Simulation summary

Compound, Symmetry, Functional, Volume of the conventional unit cell [Å³], Number of formula units Z
monoclinic Sr2Zn2InGa5, C2, GAM, 457.0, 2